First-principles data

In(101)–Ni2Si(101) interface by r2SCAN+rVV10 → work of separation 2.13 J/m², work of adhesion (at most twice the metal's surface energy) 1.03 J/m², contact angle 0 degrees, spacing 1.93 Å
WO(PO4) (space group P212121, orthorhombic) by r2SCAN+U shifted to the HSE06 gap → refractive index at long wavelengths 2.05, electronic permittivity 4.22, refractive index at 589 nm 2.63, birefringence at long wavelengths 0.258, birefringence at 589 nm 0.813, onset of direct absorption at 1 per μm 2.07 eV
C18H12AuS12 (space group P-1, triclinic) by r2SCAN+rVV10 → states at the Fermi level per eV per atom of its element (Au 5d) 0.56, states at the Fermi level per eV per atom of its element (C 2p) 0.085, states at the Fermi level per eV per atom of its element (H 1s) 0.004, states at the Fermi level per eV per atom of its element (S 3p) 0.31
Rh2O3(II)-type Cr2O3 by r2SCAN+U → mean spins with what they induce (Cr) 3 μB
lanthanum ruthenium gallium germanide (La2RuGa2Ge4) (space group I4/mmm, tetragonal) by r²SCAN (remark: metallic, and in good metals electrons carry most of the heat) → bulk over shear modulus 2.10, longitudinal sound speed 4.54 km/s, transverse sound speed 2.45 km/s, mean sound speed 2.74 km/s, Debye temperature 300 K, minimum lattice thermal conductivity 0.71 W/(m K)
V3WFe2 intermetallic (space group P4/mmm, tetragonal) by MACE-MPA-0 (machine-learned potential) → shear modulus (Hill average) 79.78 GPa, Young's modulus (Hill average) 215.2 GPa, elastic constant C11 336.0 GPa, elastic constant C12 201.7 GPa, elastic constant C13 181.1 GPa, elastic constant C33 337.3 GPa
In4Al3P6As (space group R3m, rhombohedral) by PET-OMat-S (machine-learned potential) → volume 24 Å³ per atom
BiGaIr₂S₆ (space group P2₁/m, No. 11), Ir on the Bi site, in the growth regime where the defect forms most readily by r2SCAN with HSE06 band edges (remark: further charges may be stable) → formation energy with Fermi level in mid gap 1.61 eV